Calculated properties

r²SCAN-L run on PdPtNi6 [P-6m2], no spin finished: density of states N(E) averaged over approximately E_F ± 0.2 eV = 3.067 states/eV per atom, total energy relative to the FM-initialised calculation = 74.89 meV per Ni atom
DFT-PBEsol run on Ir8Pt [I4/mmm], (100) surface, 8.1 Å film finished: density of states N(E) averaged over approximately E_F ± 0.2 eV = 1.220 states/eV per atom
DFT-PBEsol run on Ag8Sc [I4/mmm], (110) surface, 18.3 Å slab finished: density of states N(E) averaged over approximately E_F ± 0.2 eV = 0.489 states/eV per atom
DFT-PBEsol run on SnZnZr2 [I4/mmm] finished: density of states N(E) averaged over approximately E_F ± 0.2 eV = 0.642 states/eV per atom, mean carrier speed at the Fermi energy = 4.397 10⁵ m/s, shear modulus (VRH average) = 51.21 GPa, Hill Young's modulus E_H = 133.2 GPa, second-order elastic constant C11 = 146.2 GPa, second-order elastic constant C12 = 94.70 GPa
DFT-PBEsol run on KNi2Te2 [I4/mmm] finished: density of states N(E) averaged over approximately E_F ± 0.2 eV = 0.951 states/eV per atom, shear modulus (VRH average) = 10.91 GPa, Hill Young's modulus E_H = 29.86 GPa, second-order elastic constant C11 = 66.10 GPa, second-order elastic constant C12 = 24.90 GPa, second-order elastic constant C13 = 34.86 GPa
DFT-HSE06 run on AgZnZr2 [Pmm2] finished: density of states N(E) averaged over approximately E_F ± 0.2 eV = 0.645 states/eV per atom, mean carrier speed at the Fermi energy = 4.412 10⁵ m/s
DFT-PBEsol run on TiTaW2 [Imm2], (010) surface, 9.0 Å film finished: density of states N(E) averaged over approximately E_F ± 0.2 eV = 1.029 states/eV per atom
DFT-HSE06 run on La2AgCu [Pmn21], (100) surface, 7.0 Å film finished: density of states N(E) averaged over approximately E_F ± 0.2 eV = 0.775 states/eV per atom
HSE12 run on TaAl3 [Pm-3m] finished: density of states N(E) averaged over approximately E_F ± 0.2 eV = 0.430 states/eV per atom, mean carrier speed at the Fermi energy = 6.925 10⁵ m/s
r²SCAN+SOC run on GaTiZr4 [P4/mmm] finished: density of states N(E) averaged over approximately E_F ± 0.2 eV = 1.056 states/eV per atom
DFT-PBEsol run on Sc2Zn [I4/mmm], (100) surface, 4.9 Å slab finished: density of states N(E) averaged over approximately E_F ± 0.2 eV = 1.489 states/eV per atom
N12 run on Cl6GaNb2 [C2/m] finished: density of states N(E) averaged over approximately E_F ± 0.2 eV = 0.147 states/eV per atom
r²SCAN+rVV10 run on C2Hf4InSb [P-6m2] finished: density of states N(E) averaged over approximately E_F ± 0.2 eV = 0.322 states/eV per atom
DFT (LDA) run on Au2Nb [P6/mmm], under biaxial strain of -3% in the (11-20) plane finished: density of states N(E) averaged over approximately E_F ± 0.2 eV = 0.320 states/eV per atom
HISS run on As3La6P [Cm], +1.5% strain applied along the [100] axis finished: density of states N(E) averaged over approximately E_F ± 0.2 eV = 0.430 states/eV per atom, ΔE vs. the undeformed cell = 1.371 meV/atom, uniaxial tensile stress (negative in compression) = 0.854 GPa
PBEsol+SOC run on NiSn2U2Zn [P-6m2], under biaxial strain of +1% in the (0001) plane finished: density of states N(E) averaged over approximately E_F ± 0.2 eV = 1.585 states/eV per atom, highest spin moment of any atom = 2.098 μ_B, max. abs. orbital moment on a single atom = 1.057 μ_B
DFT (LDA) run on AgSr2Zn [P4/mmm], (110) surface, 10.9 Å slab finished: density of states N(E) averaged over approximately E_F ± 0.2 eV = 0.689 states/eV per atom
DFT-PBEsol run on TaV8 [I4/mmm], under biaxial strain of -0.75% in the (001) plane finished: density of states N(E) averaged over approximately E_F ± 0.2 eV = 1.627 states/eV per atom, ΔE vs. the undeformed cell = 1.520 meV/atom, mean in-plane stress (negative in compression) = -2.268 GPa
DFT-PBEsol run on AlAu2Ca [P63/mmc] finished: density of states N(E) averaged over approximately E_F ± 0.2 eV = 0.374 states/eV per atom, shear modulus (VRH average) = 36.65 GPa, Hill Young's modulus E_H = 93.86 GPa, second-order elastic constant C11 = 153.4 GPa, second-order elastic constant C12 = 77.83 GPa, second-order elastic constant C13 = 44.12 GPa
HSE12s+SOC run on tetragonal CuO2Sr, pressure: 4 GPa finished: density of states N(E) averaged over approximately E_F ± 0.2 eV = 0.138 states/eV per atom
WC run on Sc4PSe3 [Pm-3m], +1% biaxial strain in the (111) plane (remark: doubtful) finished: density of states N(E) averaged over approximately E_F ± 0.2 eV = 0.478 states/eV per atom
DFT-r2SCAN run on Y4AuAsSe2 [P2/m], +0.8% uniaxial strain along [010] finished: density of states N(E) averaged over approximately E_F ± 0.2 eV = 0.543 states/eV per atom, ΔE vs. the undeformed cell = 0.408 meV/atom, uniaxial tensile stress (negative in compression) = 0.696 GPa
DFT-PBEsol run on tau-MnAl [P4/mmm], +0.5% uniaxial strain along [100] finished: density of states N(E) averaged over approximately E_F ± 0.2 eV = 0.542 states/eV per atom, mean carrier speed at the Fermi energy = 4.593 10⁵ m/s, DOS spin polarization near E_F = -39.83 %, highest spin moment of any atom = 2.310 μ_B, ΔE vs. the undeformed cell = 0.222 meV/atom, uniaxial tensile stress (negative in compression) = 1.054 GPa [experiment: unstrained MnAl (τ, P4/mmm): ordered moment 1.94 μB (for Mn)]
DFT-HSE06 run on AuCuSn2 [P-3m1], (10-10) surface, 3.7 Å slab finished: density of states N(E) averaged over approximately E_F ± 0.2 eV = 0.471 states/eV per atom
rSCAN run on Ir2NbRh [P4/mmm] finished: density of states N(E) averaged over approximately E_F ± 0.2 eV = 0.392 states/eV per atom, mean carrier speed at the Fermi energy = 6.358 10⁵ m/s
DFT-HSE06 run on AgCu5 [P4/mmm], uniaxial ε_[110] = +1.5%, ε_⊥ = 0 finished: density of states N(E) averaged over approximately E_F ± 0.2 eV = 0.240 states/eV per atom, ΔE vs. the undeformed cell = 1.090 meV/atom, uniaxial tensile stress (negative in compression) = 1.907 GPa
DFT-HSE06 run on Ag2NiSn [P4/nmm] (remark: doubtful: it relaxed to a cell whose proportions differ from the given one's by over 8%) finished: density of states N(E) averaged over approximately E_F ± 0.2 eV = 0.270 states/eV per atom, shear modulus (VRH average) = 22.76 GPa, Hill Young's modulus E_H = 63.54 GPa, second-order elastic constant C11 = 154.9 GPa, second-order elastic constant C12 = 59.68 GPa, second-order elastic constant C13 = 97.50 GPa
DFT-r2SCAN run on Pd5SnGe [P4/mmm] finished: density of states N(E) averaged over approximately E_F ± 0.2 eV = 0.168 states/eV per atom
DFT-PBEsol run on Ag2SbSe4Sn [P2/m] finished: density of states N(E) averaged over approximately E_F ± 0.2 eV = 0.220 states/eV per atom
DFT-PBEsol run on AgAuSn4 [P2/m] finished: density of states N(E) averaged over approximately E_F ± 0.2 eV = 0.448 states/eV per atom, shear modulus (VRH average) = 5.52 GPa, Hill Young's modulus E_H = 16.13 GPa, Voigt-Reuss-Hill Poisson ratio ν_VRH = 0.462, longitudinal wave speed c_L in a polycrystal = 2.997 km s⁻¹, v_t (polycrystal) = 0.796 km s⁻¹
DFT (LDA) run on Co3CuTa2 [R-3m] finished: density of states N(E) averaged over approximately E_F ± 0.2 eV = 1.075 states/eV per atom
DFT-PBEsol run on PdSb3Sc2 [P-4m2], under biaxial strain of +1.5% in the (001) plane finished: density of states N(E) averaged over approximately E_F ± 0.2 eV = 0.705 states/eV per atom, mean in-plane stress (negative in compression) = 1.694 GPa